We ran DFT (r2SCAN) on magnesium nitride chloride(0001) in R-3m and found that its surface semi-local DFT electron affinity (EA) is 2.73 eV and its depth of the valence band maximum below the vacuum level in semilocal DFT is 5.86 eV.
We ran DFT (r2SCAN) on Rb2SiS3(11-1) in C2/m (remark: about 0.8 eV more on a face of like energy) and found that its surface semi-local DFT electron affinity (EA) is 1.30 eV and its depth of the valence band maximum below the vacuum level in semilocal DFT is 4.56 eV.